Computed values

MACE-MPA-0 (machine-learned potential) run on ZrPtAg (space group #107) finished: unit-cell volume = 112.0 Å³, number of formula units Z = 2, volume per atom = 18.66 Å³
r²SCAN run on Ba₃RhO₅ (space group #123) finished: unit-cell volume (9 atoms) = 149.6 Å³, volume per atom = 16.62 Å³
r²SCAN+rVV10 run on KPdPtGe₂ (space group #107) finished: unit-cell volume = 203.2 Å³, number of formula units Z = 2, volume per atom = 20.32 Å³
LDA run on TiMg (space group #123) (remark: doubtful) finished: unit-cell volume = 35.69 Å³, number of formula units Z = 1